Simulation summary

According to GW (G0W0 from PBE), zinc-blende beryllium monosulfide [No. 216] (uniaxial [111] strain of +1.6%) has a computed energy gap of 4.5 eV. Experimentally, unstrained BeS (F-43m) has a band gap of 5.5 eV.
At the AM05+SOC level, B2 MgLa [Pm-3m] (-1% uniaxial strain along [001]) shows a computed energy gap of 0.0 eV. Experiment gives unstrained MgLa (Pm-3m) a band gap of 0 eV (a metal, no gap).